First-principles data

MgGeN₂ (magnesium germanium nitride) (P3m1)
functional: MS2
cell volume V: 48.20 Å³
number of atoms in the cell: 4

orthorhombic BiSbSe₃ (Pnma)
functional: r²SCAN+rVV10
cell volume V (Z = 4): 560.2 Å³

ZrP₂ (zirconium diphosphide) (Pnma)
functional: SevenNet-0 (machine-learned potential)
cell volume V: 202.3 Å³
number of atoms in the cell: 12

Hf1 Sb2 Zr3 (P1)
functional: MACE-MPA-0 (machine-learned potential)
cell volume V: 269.1 Å³
number of atoms in the cell: 12
volume per atom: 22.43 Å³

F2 K2 Na1 O6 Tl1 V2 (P3̄m1)
functional: DFT (r2SCAN)
cell volume V: 229.0 Å³
number of formula units Z: 1

Ca1 Cu1 Ga1 Sr1 (Amm2)
functional: DFT (r2SCAN)
cell volume V: 221.8 Å³
number of atoms in the cell: 8

Au2CdGeTe4 (Amm2)
functional: DFT (r2SCAN)
cell volume V (16 atoms): 508.3 Å³

RuPt (Pm-3m)
functional: DFT (r2SCAN)
cell volume V (2 atoms): 29.57 Å³

K1 S2 Y1 (R3̄m)
functional: DFT-PBEsol
cell volume V (hexagonal axes): 300.7 Å³
number of atoms in the cell: 12

Cu3HfTe4 (P-43m)
functional: r²SCAN+rVV10
cell volume V (Z = 1): 206.9 Å³
volume per atom: 25.86 Å³

Ba1 Ge3 (P6₃/mmc)
functional: DFT (r2SCAN)
cell volume V: 209.0 Å³
number of atoms in the cell: 8

TiVRhPt (Pmmm)
functional: DFT-PBEsol
cell volume V: 56.25 Å³
number of atoms in the cell: 4